Compound & Space group & Case & Functional & Remark & Proportion of states on the magnetic ions at the poorer edge of the DMFT band gap, defined as 0 if the gap is absent or set by a broad band [%] & Electronic heat capacity coefficient by DMFT [mJ/(mol K²)] \\
\hline
V₆InSn & Pmma, #51 & - & PBEsol+DMFT at 600 K with a fixed double counting & - & 0.00 & 36.0 \\
Cr₃GeC & Cmcm, #63 & double counting: fixed, bands: pbesol, kelvin: 600 & PBEsol+DMFT at 600 K with a fixed double counting & - & 0.00 & 32.5 \\
Hf₅TiC₅ & C2/m, #12 & - & PBEsol+DMFT at 600 K with a fixed double counting & - & 0.00 & 8 \\
Ti₃NiC & Cmcm, #63 & - & PBEsol+DMFT at 600 K with a fixed double counting & - & 0.00 & 10.80 \\
Co₂CuAl₃ & P4/mmm, #123 & double counting: fixed, bands: pbesol, kelvin: 600 & PBEsol+DMFT at 600 K with a fixed double counting & - & 0.00 & 8.4 \\
Ti₄TaC₄ & C2/m, #12 & double counting: fixed, bands: r2scan, kelvin: 600 & r²SCAN+DMFT at 600 K with a fixed double counting & - & 0.00 & 6.93 \\
Ti₃Mn₂ & I4/mmm, #139 & double counting: fixed, bands: r2scan, kelvin: 600 & r²SCAN+DMFT at 600 K with a fixed double counting & - & 0.00 & 15 \\
ZrNi₂Al₅ & I4/mmm, #139 & - & PBEsol+DMFT at 600 K with a fixed double counting & - & 0.00 & 6.16 \\
half-Heusler ZrNiBi & - & - & PBEsol+DMFT at 600 K with a fixed double counting & - & 0.00 & 4.8 \\
Y₁₂Ni₆Pb & Im-3, #204 & - & PBEsol+DMFT at 600 K with a fixed double counting & - & 0.00 & 65.2 \\
Ti6CrFe5N2 & R-3m & double counting: fixed, bands: pbesol, kelvin: 600 & PBEsol+DMFT at 600 K with a fixed double counting & - & 0.00 & 102 \\
TiNb₄Se₈ & P6₃/mmc, #194 & double counting: fixed, bands: pbesol, kelvin: 600 & PBEsol+DMFT at 600 K with a fixed double counting & - & 0.00 & 17 \\
nickelskutterudite (NiAs3) & Im-3 & - & PBEsol+DMFT at 600 K with a fixed double counting & - & 0.00 & 6.8 \\
Ni₃FeV₄Te₈ & Pm, #6 & double counting: fixed, bands: pbesol, kelvin: 600 & PBEsol+DMFT at 600 K with a fixed double counting & - & 0.00 & 86 \\
ScCoGa₄ & Cmcm, #63 & - & PBEsol+DMFT at 600 K with a fixed double counting & - & 0.00 & 6.18 \\
V₂IrC & P6₃/mmc, #194 & - & r²SCAN+DMFT at 600 K with a fixed double counting & - & 0.00 & 6.68 \\
Nd₃Ni₂Al₅ & P4/mbm, #127 & - & r²SCAN+DMFT at 600 K with a fixed double counting & 4f levels left out & 0.00 & 5.6 \\
Mn₃NiSi₄ & P2₁, #4 & double counting: fixed, bands: pbesol, kelvin: 600 & PBEsol+DMFT at 600 K with a fixed double counting & - & 0.00 & 37.6 \\
HoTiGe & P4/nmm & - & PBEsol+DMFT at 600 K with a fixed double counting & 4f levels left out & 0.00 & 8.58 \\
Fe3CoAl6 & P4/mmm & double counting: fixed, bands: pbesol, kelvin: 600 & PBEsol+DMFT at 600 K with a fixed double counting & - & 0.00 & 35 \\
HfVTc & Imma & - & PBEsol+DMFT at 600 K with a fixed double counting & - & 0.00 & 4.71 \\
Ti₅Ni₃ & P4/mmm, #123 & - & PBEsol+DMFT at 600 K with a fixed double counting & - & 0.00 & 25.44 \\
LaCo₂B₂ & I4/mmm, #139 & double counting: fixed, bands: r2scan, kelvin: 600 & r²SCAN+DMFT at 600 K with a fixed double counting & - & 0.00 & 5 \\
Ti5CuSb3 & P63/mcm & - & PBEsol+DMFT at 600 K with a fixed double counting & - & 0.00 & 14.49 \\
La₄Ni₃Ge & Amm2, #38 & double counting: fixed, bands: r2scan, kelvin: 600 & r²SCAN+DMFT at 600 K with a fixed double counting & - & 0.00 & 19.60 \\
TiTa₄ & C2/m, #12 & - & PBEsol+DMFT at 600 K with a fixed double counting & - & 0.00 & 21.60 \\
Y₆Co₃Ni & Cm, #8 & double counting: fixed, bands: r2scan, kelvin: 600 & r²SCAN+DMFT at 600 K with a fixed double counting & - & 0.00 & 25 \\
Y₃ZrCr₆Mn₂Al₆C₆ & Cm, #8 & double counting: fixed, bands: pbesol, kelvin: 600 & PBEsol+DMFT at 600 K with a fixed double counting & - & 0.00 & 94 \\
Ti2GeN & P63/mmc & - & PBEsol+DMFT at 600 K with a fixed double counting & - & 0.00 & 5.76 \\
Y₄CoTe & Pnma, #62 & - & r²SCAN+DMFT at 600 K with a fixed double counting & - & 0.00 & 13.44 \\
MoSi2-type Ti2Pd & I4/mmm & - & r²SCAN+DMFT at 600 K with a fixed double counting & - & 0.00 & 4.59 \\
TiNiCu & I4mm, #107 & - & PBEsol+DMFT at 600 K with a fixed double counting & - & 0.00 & 3.87 \\